DFT results

We ran PET-MAD-S 1.6 (machine-learned potential) on AlPt3 [Pm-3m, #221] (+1% biaxial strain in the (111) plane) and found that its atomic volume is 15.0 Å³/atom.
We ran r2SCAN+U on Zn2Ni3O8 [C2/m] (at 600 K) and found that its 50% thermal conductivity accumulation frequency at 100 nm grain size is 89 cm^-1 and its 90% thermal conductivity accumulation frequency at 100 nm grain size is 321 cm^-1.